DFT results

Formula	Symmetry	Functional	Remark	Result
molybdenum(IV) telluride	P$\bar{6}$m2, #187	r2SCAN with spin–orbit coupling	The undoped crystal's own electrons and holes change the coefficient by 10 μV/K or more up to 10¹⁹ per cm³ at 900 K, and the second set's often at heavier doping and lower temperature too. Those values hang on the gap, and on giving electrons and holes the same relaxation time. r2SCAN usually makes a gap too narrow. HSE06 gives these bands a gap of 1.25 eV	undoped conductivity over relaxation time (600 K) 0.00081 ×10¹⁸ per Ω m s; undoped conductivity over relaxation time (900 K) 0.035 ×10¹⁸ per Ω m s
SrCuSbOSe2	P21/m	r2SCAN with spin–orbit coupling	The undoped crystal's own electrons and holes change the coefficient by 10 μV/K or more up to 10¹⁸ per cm³ at 900 K, and the second set's often at heavier doping and lower temperature too. Those values hang on the gap, and on giving electrons and holes the same relaxation time. r2SCAN usually makes a gap too narrow. HSE06 gives these bands a gap of 1.78 eV	undoped conductivity over relaxation time (best conducting, 600 K) 0.00040 ×10¹⁸ per Ω m s; undoped conductivity over relaxation time (best conducting, 900 K) 0.031 ×10¹⁸ per Ω m s; undoped conductivity over relaxation time (second, 600 K) 5.9e-05 ×10¹⁸ per Ω m s; undoped conductivity over relaxation time (second, 900 K) 0.0044 ×10¹⁸ per Ω m s; undoped conductivity over relaxation time (third, 600 K) 7.8e-06 ×10¹⁸ per Ω m s
Cs2PtC2	P-3m1	r2SCAN with spin–orbit coupling	The undoped crystal's own electrons and holes change the coefficient by 10 μV/K or more up to 10¹⁸ per cm³ at 900 K, and the second set's often at heavier doping and lower temperature too. Those values hang on the gap, and on giving electrons and holes the same relaxation time. r2SCAN usually makes a gap too narrow. HSE06 gives these bands a gap of 1.53 eV	undoped conductivity over relaxation time (a, 600 K) 0.00024 ×10¹⁸ per Ω m s; undoped conductivity over relaxation time (a, 900 K) 0.0077 ×10¹⁸ per Ω m s; undoped conductivity over relaxation time (c, 600 K) 0.0037 ×10¹⁸ per Ω m s; undoped conductivity over relaxation time (c, 900 K) 0.15 ×10¹⁸ per Ω m s
CdCu$_{2}$GeSTe$_{3}$	Cm, #8	HSE06 with spin–orbit coupling	-	undoped conductivity over relaxation time (600 K) 0.0045 ×10¹⁸ per Ω m s; undoped conductivity over relaxation time (900 K) 0.077 ×10¹⁸ per Ω m s